First-principles data

At the DFT-r2SCAN level, Pt3Ga7 shows a relative volume of formation of -5.59 %, a formation energy (E_form) of -539.3 kJ/mol, an energy relative to competing phases of 7.7 kJ/mol, a Young's modulus E of 158.400 GPa, a volume modulus of elasticity of 129.7 GPa and a modulus of rigidity of 61.1 GPa.